Simulation summary

At the r2SCAN with HSE06 band edges level, Mg vacancy in MgBeS2 [I-42d] shows a ZPL of the conduction-band-to-defect transition (initial charge state -1) of 2.07 eV, a reorganization energy for electron capture by the q = -1 defect of 0.55 eV, a mean phonon energy E_ph for capture of an electron by the -1 charge state of 52 meV, a HR factor S, lower limit (e⁻ capture, charge state -1) of 10.5, a classical activation energy for non-radiative electron capture by a centre of charge -1 of 1.05 eV and an E_em (radiative e⁻ capture, initial charge -1) of 1.52 eV.
At the DFT-r2SCAN level, SrIrGe [P213] shows a reflectivity (450 nm) of 48 %, a reflectivity (550 nm) of 50 %, a reflectivity (633 nm) of 49 % and a reflectivity (650 nm) of 48 %.